Calculated properties

Compound  Symmetry  Theory  Result
Ba3Fe2Ge4O14  C2  r²SCAN+U  n-type DOS effective mass 12 m_0; effective density of states in the conduction band at room temperature 1.1e+21 cm⁻³; energy separation to the next conduction band of the same spin 0.00 eV; absolute energy difference between the majority- and minority-spin conduction band edges 0.02 eV; effective mass (holes) 4.5 m_0; density-of-states mass md* for holes 3.8 m_0
RbNaAgAs  P21/m  r²SCAN+rVV10  n-type DOS effective mass 0.44 m_0; effective density of states in the conduction band at room temperature 7.4e+18 cm⁻³; energy difference between the first and second conduction bands 0.30 eV; effective mass (holes) 1.2 m_0; density-of-states mass md* for holes 1.3 m_0; Nv at room temperature 3.8e+19 cm⁻³
Rb3K3CoF8  R-3m  r²SCAN+U  n-type DOS effective mass 0.43 m_0; effective density of states in the conduction band at room temperature 7e+18 cm⁻³; energy separation to the next conduction band of the same spin 0.36 eV; absolute energy difference between the majority- and minority-spin conduction band edges 0.06 eV; density-of-states mass md* for holes 24 m_0; Nv at room temperature 3e+21 cm⁻³
BaWO3(SeO3)  P21/c  r²SCAN  n-type DOS effective mass 2.8 m_0; effective density of states in the conduction band at room temperature 1.2e+20 cm⁻³; energy difference between the first and second conduction bands 0.00 eV; effective mass (holes) 3.7 m_0; density-of-states mass md* for holes 11 m_0; Nv at room temperature 8.8e+20 cm⁻³
CuMg30FeO32  P4/mmm  r²SCAN+U  n-type DOS effective mass 12 m_0; effective density of states in the conduction band at room temperature 1.1e+21 cm⁻³; energy separation to the next conduction band of the same spin 3.24 eV; absolute energy difference between the majority- and minority-spin conduction band edges 3.18 eV; density-of-states mass md* for holes 13 m_0; Nv at room temperature 1.2e+21 cm⁻³
rubidium tetrachlorocadmate  I4/mmm  r²SCAN+rVV10  n-type DOS effective mass 0.52 m_0; effective density of states in the conduction band at room temperature 9.4e+18 cm⁻³; energy difference between the first and second conduction bands 1.92 eV; effective mass (holes) 1.4 m_0; density-of-states mass md* for holes 3.0 m_0; Nv at room temperature 1.3e+20 cm⁻³
RbLiHfS3  Cmcm  r²SCAN  n-type DOS effective mass 1.7 m_0; effective density of states in the conduction band at room temperature 5.8e+19 cm⁻³; energy difference between the first and second conduction bands 0.89 eV; effective mass (holes) 0.60 m_0; density-of-states mass md* for holes 1.0 m_0; Nv at room temperature 2.6e+19 cm⁻³
ordered MoTe1.5Se0.5  P-6m2  r²SCAN+rVV10  n-type DOS effective mass 1.2 m_0; effective density of states in the conduction band at room temperature 3.3e+19 cm⁻³; energy difference between the first and second conduction bands 0.89 eV; effective mass (holes) 1.2 m_0; density-of-states mass md* for holes 1.9 m_0; Nv at room temperature 6.4e+19 cm⁻³
La5O4F7  C2  r²SCAN  n-type DOS effective mass 5.6 m_0; effective density of states in the conduction band at room temperature 3.3e+20 cm⁻³; energy difference between the first and second conduction bands 0.05 eV; effective mass (holes) 4.0 m_0; density-of-states mass md* for holes 4.9 m_0; Nv at room temperature 2.7e+20 cm⁻³
Li3GdI2Br4  C2  r²SCAN+rVV10  n-type DOS effective mass 33 m_0; effective density of states in the conduction band at room temperature 4.7e+21 cm⁻³; energy separation to the next conduction band of the same spin 0.04 eV; absolute energy difference between the majority- and minority-spin conduction band edges 0.82 eV; effective mass (holes) 0.92 m_0; density-of-states mass md* for holes 1.1 m_0
PbThI6  P-31c  r²SCAN+rVV10  n-type DOS effective mass 2.1 m_0; effective density of states in the conduction band at room temperature 7.8e+19 cm⁻³; energy difference between the first and second conduction bands 0.11 eV; effective mass (holes) 0.67 m_0; density-of-states mass md* for holes 0.60 m_0; Nv at room temperature 1.2e+19 cm⁻³
SrGdO(BO3)  Pnma  r²SCAN  n-type DOS effective mass 0.59 m_0; effective density of states in the conduction band at room temperature 1.1e+19 cm⁻³; energy separation to the next conduction band of the same spin 0.27 eV; effective mass (holes) 3.9 m_0; density-of-states mass md* for holes 4.6 m_0; Nv at room temperature 2.4e+20 cm⁻³
CsBaCuBr4  P21/m  r²SCAN+rVV10  n-type DOS effective mass 0.40 m_0; effective density of states in the conduction band at room temperature 6.3e+18 cm⁻³; energy difference between the first and second conduction bands 0.55 eV; effective mass (holes) 4.9 m_0; density-of-states mass md* for holes 7.5 m_0; Nv at room temperature 5.1e+20 cm⁻³
Ra2CrTaO6  Fm-3m  r²SCAN+U  n-type DOS effective mass 2.1 m_0; effective density of states in the conduction band at room temperature 7.7e+19 cm⁻³; energy separation to the next conduction band of the same spin 0.06 eV; effective mass (holes) 3.8 m_0; density-of-states mass md* for holes 4.6 m_0; Nv at room temperature 2.5e+20 cm⁻³
MnMoN2  Pbcm  r²SCAN  n-type DOS effective mass 1.4 m_0; effective density of states in the conduction band at room temperature 4.1e+19 cm⁻³; energy separation to the next conduction band of the same spin 0.00 eV; effective mass (holes) 2.1 m_0; density-of-states mass md* for holes 1.8 m_0; Nv at room temperature 6.3e+19 cm⁻³
PrPmO2S  P3m1  r²SCAN  n-type DOS effective mass 1.0 m_0; effective density of states in the conduction band at room temperature 2.7e+19 cm⁻³; energy difference between the first and second conduction bands 2.07 eV; effective mass (holes) 1.3 m_0; density-of-states mass md* for holes 2.8 m_0; Nv at room temperature 1.2e+20 cm⁻³
NaBaIrF6  P312  r²SCAN  n-type DOS effective mass 12 m_0; effective density of states in the conduction band at room temperature 1e+21 cm⁻³; energy difference between the first and second conduction bands 0.07 eV; density-of-states mass md* for holes 45 m_0; Nv at room temperature 7.6e+21 cm⁻³; energy spacing of the two uppermost valence bands 0.00 eV
AgScSe2  Cm  r²SCAN  n-type DOS effective mass 1.6 m_0; effective density of states in the conduction band at room temperature 5.3e+19 cm⁻³; energy difference between the first and second conduction bands 0.00 eV; effective mass (holes) 0.50 m_0; density-of-states mass md* for holes 1.0 m_0; Nv at room temperature 2.6e+19 cm⁻³
K2TlZn2F7  I4/mmm  r²SCAN  n-type DOS effective mass 0.63 m_0; effective density of states in the conduction band at room temperature 1.3e+19 cm⁻³; energy difference between the first and second conduction bands 0.70 eV; effective mass (holes) 1.7 m_0; density-of-states mass md* for holes 4.5 m_0; Nv at room temperature 2.4e+20 cm⁻³
RaGeF6  R-3  r²SCAN  n-type DOS effective mass 0.53 m_0; effective density of states in the conduction band at room temperature 9.7e+18 cm⁻³; energy difference between the first and second conduction bands 3.81 eV; effective mass (holes) 8.1 m_0; density-of-states mass md* for holes 8.3 m_0; Nv at room temperature 6e+20 cm⁻³
Ba2GdRuO6  Fm-3m  r²SCAN  n-type DOS effective mass 1.4 m_0; effective density of states in the conduction band at room temperature 4.1e+19 cm⁻³; energy separation to the next conduction band of the same spin 0.54 eV; effective mass (holes) 2.4 m_0; density-of-states mass md* for holes 3.2 m_0; Nv at room temperature 1.4e+20 cm⁻³
RbCrCl3  P-1  r²SCAN+U+rVV10  n-type DOS effective mass 11 m_0; effective density of states in the conduction band at room temperature 9e+20 cm⁻³; energy separation to the next conduction band of the same spin 0.02 eV; effective mass (holes) 28 m_0; density-of-states mass md* for holes 16 m_0; Nv at room temperature 1.6e+21 cm⁻³
GaC3NH12  R3m  r²SCAN+rVV10  n-type DOS effective mass 9.5 m_0; effective density of states in the conduction band at room temperature 7.3e+20 cm⁻³; energy difference between the first and second conduction bands 1.22 eV; effective mass (holes) 3.1 m_0; density-of-states mass md* for holes 7.9 m_0; Nv at room temperature 5.6e+20 cm⁻³
CrF3·3H2O  R3m  r²SCAN+U+rVV10  n-type DOS effective mass 7.5 m_0; effective density of states in the conduction band at room temperature 5.1e+20 cm⁻³; energy separation to the next conduction band of the same spin 0.00 eV; absolute energy difference between the majority- and minority-spin conduction band edges 0.70 eV; effective mass (holes) 17 m_0; density-of-states mass md* for holes 11 m_0